DFT results

V$_{4}$SnC$_{2}$Se (P$\bar{6}$m2, #187), (11$\bar{2}$0) face, thickness t = 7.7 Å / DFT-r2SCAN / surface energy: 1.89 J/m²